Simulation summary

Compound	Symmetry	System	Theory	V/N [Å3/atom]
Sr<sub>0.509</sub>Pb<sub>0.491</sub>S	Fm-3m	random-alloy phase	r2SCAN+rVV10	27
tetragonal MgZr<sub>2</sub>In	I4/mmm	-	DFT (r2SCAN)	22